Calculated properties

Calculations on LaTiIr2Ga (space group I-4m2) with r2SCAN+SOC yield a cell volume V of 193.1 Å³ and a number of formula units Z of 2.
Calculations on Sc2GaAlO6 (space group R3) with LDA yield a unit cell volume (hexagonal axes, 30 atoms) of 297.7 Å³.
With r2SCAN+rVV10, we obtain for Ba3SeS2 (space group Immm) a unit-cell volume (12 atoms) of 405.4 Å³.
Calculations on Ag3In (space group P-6m2) with rSCAN yield a cell volume V (Z = 1) of 75.19 Å³ and a volume per atom of 18.80 Å³.
Calculations on Heusler Au2ZrIn (space group Fm-3m) with r2SCAN yield a cell volume of 310.2 Å³ and a number of atoms in the cell of 16.
Calculations on strontium hafnate (space group R3m) with PET-OMAD-S (machine-learned potential) yield a unit cell volume (hexagonal axes, 15 atoms) of 206.6 Å³.
With SCAN, we obtain for fcc copper a volume of the conventional unit cell of 45.62 Å³, a number of atoms in the cell of 4 and a volume per atom of 11.40 Å³.
With rev-vdW-DF2, we obtain for SnPtSe4 (space group C2/m) a cell volume (Z = 2) of 286.2 Å³.